Simulation summary

compound & space group & functional & volume [Å³/atom] \\
\hline
Be1 Br1 Cl2 Li1 & Cmc2$_{1}$ & GGA-PBE & 24.0 \\